First-principles data

Q: What does r2SCAN+rVV10 give for rhombohedral Sc₃YO₆ [R3]?
A: The unit-cell volume (hexagonal axes) is 366.0 Å³, the number of atoms in the cell is 30 and the volume per atom is 12.20 Å³.

Task: estimate the r2SCAN+rVV10 result for Zn2(OH)3Cl [Pnma].
Answer: unit-cell volume (36 atoms) 388.1 Å³

Task: estimate the r2SCAN result for monoclinic ZnBaB₂O₅ [C2].
Answer: unit-cell volume 236.9 Å³ and number of atoms in the cell 18

Task: estimate the PBEsol result for orthorhombic LiRb₅O₆ [Imm2].
Answer: unit-cell volume (Z = 2) 493.7 Å³ and volume per atom 20.57 Å³

Q: What does PBEsol give for orthorhombic ZnMg₇O₈ [Cmmm]?
A: The unit-cell volume is 300.2 Å³ and the number of formula units Z is 2.

Task: estimate the r2SCAN+D3(BJ) result for hexagonal Ba₃BPO₃ [P6₃/mmc].
Answer: unit-cell volume (Z = 2) 353.1 Å³ and volume per atom 22.07 Å³

Q: What does r2SCAN+D3(BJ)-ATM give for cubic RhRuNbSc [F4̄3m]?
A: The unit-cell volume (16 atoms) is 255.2 Å³.

Task: estimate the HSE06+D3 result for rhombohedral SnMgS₂ [R3̄m].
Answer: unit-cell volume (hexagonal axes) 244.0 Å³ and number of atoms in the cell 12